Calculated properties

* Ba-Al-Ga compound BaAlGa (P-6m2): r2SCAN meta-GGA unit cell volume (3 atoms) 89.93 Å³, volume per atom 29.98 Å³
* PdCu3 (I4/mmm): DFT (PBEsol) unit cell volume 97.66 Å³, number of formula units Z 2
* In4B4P2SbAs5 (I-42m): PET-OMAD-S (machine-learned potential) unit cell volume 643.3 Å³, number of atoms in the cell 32
* cuprous oxide (Cu₂O) (P4₃2₁2): DFT (PBEsol) unit cell volume 149.2 Å³, number of formula units Z 4
* Ti3AlC2 (P63/mmc): DFT-LDA unit cell volume 146.2 Å³, number of atoms in the cell 12
* wurtz-stannite Ag₂CdGeS₄: r²SCAN+rVV10 unit cell volume 361.8 Å³, number of atoms in the cell 16
* cubic LaAlO3 (Pm-3m): DFT-LDA unit cell volume (Z = 1) 52.44 Å³, volume per atom 10.49 Å³
* GePt₃Ru₃Si₂ (P-62m): DFT (PBEsol) unit cell volume 127.4 Å³, number of atoms in the cell 9
* 1T-zirconium disulfide (P-3m1): r²SCAN+D3 unit cell volume 68.19 Å³, number of atoms in the cell 3
* Ba3Pt3Si (P-62m): r2SCAN meta-GGA unit cell volume (Z = 1) 220.6 Å³, volume per atom 31.52 Å³
* TaPt6Sb (P4/mmm): DFT (PBEsol) unit cell volume 128.0 Å³, number of formula units Z 1, volume per atom 16.01 Å³
* HfZrN2 (R-3m): r2SCAN meta-GGA unit cell volume (hexagonal axes) 142.1 Å³, number of formula units Z 3
* C₁₃H₁₀N₄O₅ (C2): HSE06+D3 unit cell volume 630.0 Å³, number of atoms in the cell 64
* bismuth dioxide (BiO₂) (C2/c): PET-OMat-S (machine-learned potential) unit cell volume (24 atoms) 357.6 Å³
* T2-MgAl2C2 (P-3m1): DFT (PBEsol) unit cell volume 56.95 Å³, number of atoms in the cell 5
* Pd-Pt-Au compound PdPtAu₂ (R3m): r2SCAN meta-GGA unit cell volume (hexagonal axes) 195.2 Å³, number of formula units Z 3